Computed values

Formula; Theory; Acoustic-phonon contribution to the hole resistivity, to the nearest 5% [%]; Hole transport relaxation time τ_h [fs]; Full-matrix-element hole mobility along the axis where it is largest [cm² V⁻¹ s⁻¹]; Magnitude of the thermoelectric power α for hole doping of 10¹⁸ cm⁻³ within that model [μV/K]; Density of states effective mass m*_d of holes from HSE06 bands [m_0]; μ(m*_DOS/m_0)^(3/2) for holes [cm² V⁻¹ s⁻¹]
pyrite-type SnO2; PBEsol, with HSE06's band energies; 10; 4; 3; 760; 13.88; 130